{"compound": "InGa2AsSb2", "space_group": "I-4m2", "method": "DFT (PBEsol)", "lowest optical phonon at the zone centre (negative if imaginary) [cm⁻¹]": 41.15, "mean lattice thermal conductivity at 300 K [W/(m K)]": 8.968, "lattice thermal conductivity across the c axis at 300 K [W/(m K)]": 9.985, "mean lattice thermal conductivity at 300 K with a single isotope of each element [W/(m K)]": 9.048}
{"compound": "monoclinic scandium dioxide", "space_group": "C2/m", "system": "uniaxially strained by +3% along [100], zero transverse strain", "method": "DFT (PBEsol)", "lowest optical phonon at the zone centre (negative if imaginary) [cm⁻¹]": 192.6}